Calculated properties

Calculations on the half-Heusler TiNiPb(100) surface (no spin) with r2SCAN meta-GGA (remark: may be polar) yield a γ$_{surf}$ of 1.9 J/m^2.
Calculations on the SrAg$_2$SeTe(11-20) surface in P3m1, no. 156 (4.5 Å film) with MS0 (remark: doubtful: it includes the strain energy of another functional's geometry) yield a γ$_{surf}$ of 0.3 J/m^2.
Calculations on the GaGeSiP(01-18) surface in R3m, no. 160 with r2SCAN meta-GGA (remark: may be polar) yield a γ$_{surf}$ of 1.2 J/m^2.
Calculations on the CuPt-ordered In$_{0.5}$Ga$_{0.5}$As(11-20) surface with r2SCAN meta-GGA yield a γ$_{surf}$ of 0.6 J/m^2.
With r2SCAN meta-GGA, we obtain for the (101) surface of Fe3Ni in P4/mmm a γ$_{surf}$ of 2.5 J/m^2.
Calculations on the (001) surface of Hf4CoP in P4/mcc (ending in half a plane of CoP over 4 Hf) with r2SCAN meta-GGA yield a γ$_{surf}$ of 2.0 J/m^2.
With GAM, we obtain for the (100) surface of TlCuBiCl6 in C2 (10.4 Å film) (remark: doubtful: it includes the strain energy of another functional's geometry) a γ$_{surf}$ of 0.2 J/m^2.
Calculations on the (0001) surface of Zn2InSbO6 in R3 with r2SCAN meta-GGA (remark: may be polar) yield a γ$_{surf}$ of 1.4 J/m^2.
With r2SCAN meta-GGA, we obtain for the ordered Ta$_{0.5}$Nb$_{0.5}$O$_2$(100) surface in I4$_1$/a, no. 88 a γ$_{surf}$ of 1.1 J/m^2.
With r2SCAN+rVV10, we obtain for the (110) surface of Rb3Cu2Cl7 in Ccce (ending in Cl (out of RbCl2) over RbCl (out of RbCl2) and Cl) a γ$_{surf}$ of 0.3 J/m^2.
Calculations on the La$_2$Co$_2$Te(10-12) surface in P6$_3$/mmc, no. 194 with r2SCAN meta-GGA yield a γ$_{surf}$ of 0.9 J/m^2.
Calculations on the Ir$_7$MoN$_{16}$(010) surface in P1, no. 1 with r2SCAN meta-GGA yield a γ$_{surf}$ of 1.6 J/m^2.